{"compound": "ilmenite-type LiAsO3", "space_group": "R-3", "method": "DFT-r2SCAN", "electron Fröhlich coupling constant": 1.96, "electron-polaron binding energy Eb [meV]": 168, "electron polaron mass [m_0]": 0.81, "hole Fröhlich parameter αh": 6.30, "mean LO phonon frequency ωLO [meV]": 84}
{"compound": "Sc2(CN2)3", "space_group": "R-3c", "method": "DFT-r2SCAN", "electron Fröhlich coupling constant": 3.19, "electron-polaron binding energy Eb [meV]": 248, "mean LO phonon frequency ωLO [meV]": 76}
{"compound": "Pb3(SeO3)2I2", "space_group": "C2/c", "method": "DFT-r2SCAN", "electron Fröhlich coupling constant": 2.56, "electron-polaron binding energy Eb [meV]": 65, "electron polaron mass [m_0]": 0.66, "mean LO phonon frequency ωLO [meV]": 25}
{"compound": "PrGaO3", "space_group": "Pnma", "method": "DFT-r2SCAN", "electron Fröhlich coupling constant": 1.68, "electron-polaron binding energy Eb [meV]": 119, "electron polaron mass [m_0]": 0.64, "hole Fröhlich parameter αh": 4.40, "Eb (hole polaron) [meV]": 326, "mean LO phonon frequency ωLO [meV]": 69}
{"compound": "Mg2TaN3", "space_group": "Cmc21", "method": "DFT-r2SCAN", "electron Fröhlich coupling constant": 1.28, "electron-polaron binding energy Eb [meV]": 115, "electron polaron mass [m_0]": 1.3, "hole Fröhlich parameter αh": 1.93, "Eb (hole polaron) [meV]": 175, "effective mass of the hole polaron [m_0]": 3.2}
{"compound": "RbNa2BO3", "space_group": "Pmmn", "method": "DFT-r2SCAN", "electron Fröhlich coupling constant": 3.02, "electron-polaron binding energy Eb [meV]": 146, "electron polaron mass [m_0]": 0.88, "hole Fröhlich parameter αh": 7.60, "mean LO phonon frequency ωLO [meV]": 46}
{"compound": "SrLaInO4", "space_group": "Pca21", "method": "DFT-r2SCAN", "electron Fröhlich coupling constant": 1.96, "electron-polaron binding energy Eb [meV]": 119, "electron polaron mass [m_0]": 0.64}
{"compound": "Ga5P3Se3", "space_group": "Pmm2", "method": "DFT-r2SCAN", "electron Fröhlich coupling constant": 0.317, "electron-polaron binding energy Eb [meV]": 10, "electron polaron mass [m_0]": 0.23}